Simulation summary

Co<sub>2</sub>ZnSbO<sub>6</sub> (space group P1), at T = 300 K / r2SCAN+U / cubic anharmonicity of the forces at classical thermal amplitudes as a percentage of the harmonic term 15 / percent of heat-carrying phonon scattering due to four-phonon processes 7 / percentage of lattice thermal conductivity from wave-like tunnelling 5
P-43m Cu3VSe4(110) on Amm2 KNbO3(010) / r2SCAN+rVV10 / minimum atom–atom distance between film and substrate 1.89 Å
WTiZr (space group Imma) / GGA-PBEsol / atomic volume 18.1 A^3/atom
Y4PdGa12 (space group Im-3m), (100) surface, ending in Ga over Y4Ga2 / r²SCAN / E<sub>vac</sub> − E<sub>F</sub> 3.51 eV